First-principles data

L10 MnPd (P4/mmm)
functional: DFT-r2SCAN
lattice vibrational entropy at 50 K: 4.8 J/(mol K)
lattice vibrational entropy at 100 K: 20.2 J/(mol K)
lattice vibrational entropy at 200 K: 47.4 J/(mol K)
lattice vibrational entropy at 298 K: 65.8 J/(mol K)
lattice vibrational entropy at 600 K: 99.6 J/(mol K)
lattice vibrational entropy at 1000 K: 124.8 J/(mol K)

BaB$_{12}$H$_{12}$ (barium dodecahydro-closo-dodecaborate) (P31c)
functional: DFT-r2SCAN
lattice vibrational entropy at 50 K: 22 J/(mol K)
lattice vibrational entropy at 100 K: 57 J/(mol K)
lattice vibrational entropy at 200 K: 118 J/(mol K)
lattice vibrational entropy at 298 K: 185 J/(mol K)
lattice vibrational entropy at 600 K: 408 J/(mol K)
lattice vibrational entropy at 1000 K: 645 J/(mol K)

Mg$_{2}$O$_{3}$Sr (Immm)
functional: DFT-r2SCAN
lattice vibrational entropy at 50 K: 5.4 J/(mol K)
lattice vibrational entropy at 100 K: 23.4 J/(mol K)
lattice vibrational entropy at 200 K: 69.6 J/(mol K)
lattice vibrational entropy at 298 K: 111.6 J/(mol K)
lattice vibrational entropy at 600 K: 202.8 J/(mol K)
lattice vibrational entropy at 1000 K: 276.0 J/(mol K)

N$_{10}$Si$_{7}$Sr (Pc)
functional: DFT-r2SCAN
lattice vibrational entropy at 50 K: 14 J/(mol K)
lattice vibrational entropy at 100 K: 47 J/(mol K)
lattice vibrational entropy at 200 K: 130 J/(mol K)
lattice vibrational entropy at 298 K: 214 J/(mol K)
lattice vibrational entropy at 600 K: 436 J/(mol K)
lattice vibrational entropy at 1000 K: 639 J/(mol K)

Ba$_{2}$Li$_{3}$N$_{4}$Ta (C2/c)
functional: DFT-r2SCAN
lattice vibrational entropy at 50 K: 27 J/(mol K)
lattice vibrational entropy at 100 K: 77 J/(mol K)
lattice vibrational entropy at 200 K: 167 J/(mol K)
lattice vibrational entropy at 298 K: 240 J/(mol K)
lattice vibrational entropy at 600 K: 392 J/(mol K)
lattice vibrational entropy at 1000 K: 514 J/(mol K)

(C$_{6}$H$_{8}$N$_{4}$)I$_{2}$ (C2/m)
functional: r2SCAN+rVV10
lattice vibrational entropy at 50 K: 52 J/(mol K)
lattice vibrational entropy at 100 K: 116 J/(mol K)
lattice vibrational entropy at 200 K: 204 J/(mol K)
lattice vibrational entropy at 298 K: 274 J/(mol K)
lattice vibrational entropy at 600 K: 456 J/(mol K)
lattice vibrational entropy at 1000 K: 638 J/(mol K)

Ni2Si(P2O7)2 (C2/c)
functional: r2SCAN+U
lattice vibrational entropy at 50 K: 17 J/(mol K)
lattice vibrational entropy at 100 K: 74 J/(mol K)
lattice vibrational entropy at 200 K: 202 J/(mol K)
lattice vibrational entropy at 298 K: 317 J/(mol K)
lattice vibrational entropy at 600 K: 588 J/(mol K)
lattice vibrational entropy at 1000 K: 825 J/(mol K)

Ba$_{3}$O$_{4}$Zn (R$\bar{3}$c)
functional: DFT-r2SCAN
lattice vibrational entropy at 50 K: 30.4 J/(mol K)
lattice vibrational entropy at 100 K: 91.2 J/(mol K)
lattice vibrational entropy at 200 K: 188.0 J/(mol K)
lattice vibrational entropy at 298 K: 256.0 J/(mol K)
lattice vibrational entropy at 600 K: 387.2 J/(mol K)
lattice vibrational entropy at 1000 K: 487.2 J/(mol K)